DFT results

AlLiSeBr₂ [C222₁] / r²SCAN / volume of the conventional unit cell (Z = 4) 556.8 Å³
Be₁₀O₇N₂ [R3m] / r²SCAN / volume of the conventional unit cell (hexagonal axes, 57 atoms) 391.0 Å³
RuCu [Cmmm] / LDA / volume of the conventional unit cell 50.06 Å³ / number of formula units Z 2
SnTiW₂S₈ [C2/m] / PET-OMAD-S (machine-learned potential) / volume of the conventional unit cell 474.9 Å³ / number of formula units Z 2
rock-salt germanium selenide [Fm3̄m] / vdW-DF2 / volume of the conventional unit cell (Z = 4) 212.1 Å³ / volume per atom 26.52 Å³
Al5As3P2 [R3m] / r²SCAN / volume of the conventional unit cell (hexagonal axes, 30 atoms) 657.6 Å³
Mo₃WN₆ [Cm] / r²SCAN / volume of the conventional unit cell 216.2 Å³ / number of atoms in the cell 20
bismuthinite (bismuth(III) sulfide) / RPBE (remark: it relaxed far from the starting structure) / volume of the conventional unit cell 703.6 Å³ / number of atoms in the cell 20 / volume per atom 35.18 Å³
Pb₂SSe [P4mm] / LDA / volume of the conventional unit cell 103.5 Å³ / number of atoms in the cell 4
InAu₆Cu₂ [Immm] / SOGGA11 (remark: doubtful: it relaxed to a cell whose proportions differ from the given one's by over 8%) / volume of the conventional unit cell 303.7 Å³ / number of atoms in the cell 18 / volume per atom 16.87 Å³
MoWNbSe₆ [Cm] / r²SCAN+D3(BJ) / volume of the conventional unit cell (Z = 2) 374.9 Å³
wurtzite MgS [P63mc] / PBE / volume of the conventional unit cell (Z = 2) 92.40 Å³
CuCs₄O₄ [P4₂/nmc] / r²SCAN / volume of the conventional unit cell 430.6 Å³ / number of atoms in the cell 18 / volume per atom 23.92 Å³
Li₄Na₂PSb [Pmm2] / PBEsol / volume of the conventional unit cell (8 atoms) 160.6 Å³
Sn2Pb2SeTe3 [I4/mmm] / PET-OMAD-S (machine-learned potential) / volume of the conventional unit cell 499.2 Å³ / number of formula units Z 2 / volume per atom 31.20 Å³
Cd5ZnS3Se3 [P3m1] / r²SCAN / volume of the conventional unit cell 313.7 Å³ / number of atoms in the cell 12
VZrSi₄ [F222] / AM05 / volume of the conventional unit cell 342.8 Å³ / number of atoms in the cell 24
CuBiBr [R3̄m] / r²SCAN+rVV10 / volume of the conventional unit cell (hexagonal axes, Z = 6) 499.9 Å³ / volume per atom 27.77 Å³
MnSrSb₂ [P4/nmm] / r²SCAN+rVV10 / volume of the conventional unit cell 223.0 Å³ / number of atoms in the cell 8
Ag2SnFCl5 [I4mm] / PBEsol / volume of the conventional unit cell 543.7 Å³ / number of formula units Z 2
Cd₅S₄Se [R3m] / PBEsol / volume of the conventional unit cell (hexagonal axes) 765.4 Å³ / number of atoms in the cell 30
BaCaMn2As4 [Pmn21] / r²SCAN / volume of the conventional unit cell 375.2 Å³ / number of formula units Z 2
Zn₂Mg₃O₅ [I4/mmm] / MACE-MPA-0 (machine-learned potential) / volume of the conventional unit cell 197.8 Å³ / number of atoms in the cell 20
Nb₂Hg [P6₃/mmc] / MACE-MPA-0 (machine-learned potential) / volume of the conventional unit cell 112.7 Å³ / number of atoms in the cell 6
MoNbCN [R3m] / PET-OMAD-S (machine-learned potential) / volume of the conventional unit cell (hexagonal axes) 126.3 Å³ / number of atoms in the cell 12
AgSnSi2Te4 [P2/m] / SevenNet-l3i5 (machine-learned potential) / volume of the conventional unit cell 213.9 Å³ / number of atoms in the cell 8
Zr6SnSi [Pm-3] / LDA / volume of the conventional unit cell 160.3 Å³ / number of formula units Z 1
L12 ZrAl3 [Pm-3m] / PW91 / volume of the conventional unit cell (Z = 1) 69.42 Å³
TiThO₄ [I4₁/a] / r²SCAN+rVV10 / volume of the conventional unit cell (24 atoms) 311.5 Å³
KHCl₂ [P2₁/m] / BEEF-vdW / volume of the conventional unit cell (8 atoms) 228.1 Å³ / volume per atom 28.52 Å³
V2O5 [Cc] / r²SCAN / volume of the conventional unit cell (Z = 4) 376.3 Å³
EuIr2Si2 [I4/mmm] / r²SCAN / volume of the conventional unit cell (Z = 2) 170.8 Å³